Simulation summary

crystal & space group & method & result \\
\hline
Sc$_4$InBiO & Cmcm, No. 63 & r2SCAN meta-GGA & average Sc Bader charge 1.41 e; average In Bader charge -2.17 e; average Bi Bader charge -1.92 e; average O Bader charge -1.55 e \\
Am(IO$_3$)$_3$ & P2$_1$/c, No. 14 & r2SCAN meta-GGA & average Am Bader charge 2.29 e; average I Bader charge 2.69 e; average O Bader charge -1.15 e \\
Ca(BC4N4)2·3H2O & P-1 & r2SCAN+rVV10 & average Ca Bader charge 1.68 e; average B Bader charge 2.13 e; average C Bader charge 0.59 e; average O Bader charge -1.25 e; average N Bader charge -1.34 e; average H Bader charge 0.62 e \\
Ca$_2$Mn$_2$Si$_4$O$_{11}$(OH)$_4$·2H$_2$O & C2, No. 5 & r2SCAN+U & average Ca Bader charge 1.67 e; average Mn Bader charge 1.90 e; average H Bader charge 0.62 e; average Si Bader charge 3.32 e; average O Bader charge -1.49 e \\
LaVO$_4$ & P4/nbm, No. 125 & r2SCAN meta-GGA & average La Bader charge 2.27 e; average V Bader charge 2.28 e; average O Bader charge -1.14 e \\
ScNi$_2$RuC & P4/mmm, No. 123 & r2SCAN meta-GGA & average Sc Bader charge 1.60 e; average Ni Bader charge -0.08 e; average Ru Bader charge -0.36 e; average C Bader charge -1.10 e \\
CaPt$_2$B & P6$_2$22, No. 180 & r2SCAN meta-GGA & average Ca Bader charge 1.44 e; average Pt Bader charge -0.87 e; average B Bader charge 0.30 e \\
HfVCr$_4$ & F$\bar{4}$3m, No. 216 & r2SCAN meta-GGA & average Hf Bader charge 1.32 e; average V Bader charge 0.77 e; average Cr Bader charge -0.52 e \\
Mn$_2$Pt$_8$Zn & C2/m, No. 12 & r2SCAN meta-GGA & average Mn Bader charge 1.05 e; average Pt Bader charge -0.36 e; average Zn Bader charge 0.77 e \\
Sr$_3$Ru(CN)$_3$ & P6$_3$/m, No. 176 & r2SCAN meta-GGA & average Sr Bader charge 1.54 e; average Ru Bader charge -0.22 e; average C Bader charge 0.20 e; average N Bader charge -1.66 e \\
Ca$_4$Cu$_2$Ga$_3$ & C2/m, No. 12 & r2SCAN meta-GGA & average Ca Bader charge 1.18 e; average Cu Bader charge -0.93 e; average Ga Bader charge -0.96 e \\
C5H5CuN6O & P21/c & r2SCAN+rVV10 & average Cu Bader charge 0.85 e; average C Bader charge 0.75 e; average O Bader charge -1.25 e; average N Bader charge -0.79 e; average H Bader charge 0.27 e \\
ZrTaSe$_4$ & C2/m, No. 12 & r2SCAN+rVV10 & average Zr Bader charge 1.93 e; average Ta Bader charge 1.80 e; average Se Bader charge -0.93 e \\
TiFeRuSn & F$\bar{4}$3m, No. 216 & r2SCAN meta-GGA & average Ti Bader charge 1.40 e; average Fe Bader charge -0.39 e; average Ru Bader charge -1.21 e; average Sn Bader charge 0.20 e \\
HfTiN & P3m1, No. 156 & r2SCAN meta-GGA & average Hf Bader charge 0.89 e; average Ti Bader charge 1.15 e; average N Bader charge -1.93 e \\
NdP$_{2}$Rh$_{2}$ & P4/nmm, #129 & r2SCAN meta-GGA & average Nd Bader charge 1.63 e; average Rh Bader charge -0.39 e; average P Bader charge -0.42 e \\